DFT results

According to r2SCAN+rVV10, C17H15BrN2O3 (P-1) has an average net Bader charge per C atom of 0.23 e, an average net Bader charge per H atom of 0.10 e, an average net Bader charge per O atom of -1.06 e, an average net Bader charge per N atom of -1.05 e and an average net Bader charge per Br atom of -0.09 e. According to r²SCAN, NbPt6In (P4/mmm, no. 123) has an average net Bader charge per Nb atom of 1.77 e, an average net Bader charge per Pt atom of -0.48 e and an average net Bader charge per In atom of 1.09 e. According to r²SCAN, Sc2PtAg (Fm-3m, no. 225) has an average net Bader charge per Sc atom of 1.63 e, an average net Bader charge per Pt atom of -2.18 e and an average net Bader charge per Ag atom of -1.07 e. At the r²SCAN level, Hf6FeRu5 (Immm) shows an average net Bader charge per Hf atom of 1.54 e, an average net Bader charge per Fe atom of -1.02 e and an average net Bader charge per Ru atom of -1.64 e. According to r²SCAN, Ce2WC2 (P42/mnm, no. 136) has an average net Bader charge per Ce atom of 1.20 e, an average net Bader charge per W atom of 1.00 e and an average net Bader charge per C atom of -1.70 e. At the r²SCAN level, TaCoRu2 (P4/mmm, no. 123) shows an average net Bader charge per Ta atom of 1.38 e, an average net Bader charge per Co atom of -0.15 e and an average net Bader charge per Ru atom of -0.61 e. According to r²SCAN, Sc2Rh3Zn (P-3m1) has an average net Bader charge per Sc atom of 1.57 e, an average net Bader charge per Rh atom of -1.12 e and an average net Bader charge per Zn atom of 0.21 e. At the r2SCAN+rVV10 level, CsRbBr2 (P4/mmm) shows an average net Bader charge per Cs atom of 0.82 e, an average net Bader charge per Rb atom of 0.85 e and an average net Bader charge per Br atom of -0.84 e. At the r²SCAN level, Nb3V8In (P3m1, no. 156) shows an average net Bader charge per Nb atom of 0.40 e, an average net Bader charge per V atom of -0.09 e and an average net Bader charge per In atom of -0.51 e. At the r²SCAN level, TiMnRuGa (F-43m) shows an average net Bader charge per Ti atom of 1.27 e, an average net Bader charge per Mn atom of 0.15 e, an average net Bader charge per Ru atom of -1.31 e and an average net Bader charge per Ga atom of -0.11 e. According to r2SCAN+rVV10, CsRb2AlBi2 (Ibam, no. 72) has an average net Bader charge per Cs atom of 0.65 e, an average net Bader charge per Rb atom of 0.72 e, an average net Bader charge per Al atom of 1.22 e and an average net Bader charge per Bi atom of -1.66 e. According to r²SCAN, NaLiInF5 (C2/c, no. 15) has an average net Bader charge per Na atom of 0.92 e, an average net Bader charge per Li atom of 0.91 e, an average net Bader charge per In atom of 2.20 e and an average net Bader charge per F atom of -0.81 e.